Simulation summary

orthorhombic Sc3Co2Ge3 (space group Cmcm); r2SCAN; second-order elastic constant C11 221 GPa; second-order elastic constant C12 82.0 GPa; second-order elastic constant C13 55.4 GPa; second-order elastic constant C22 193 GPa; second-order elastic constant C23 62.9 GPa; second-order elastic constant C33 224 GPa
orthorhombic Ca2Nb2O7 (space group Cmc2_1); r2SCAN; second-order elastic constant C11 289 GPa; second-order elastic constant C12 63.6 GPa; second-order elastic constant C13 116 GPa; second-order elastic constant C22 148 GPa; second-order elastic constant C23 57.4 GPa; second-order elastic constant C33 194 GPa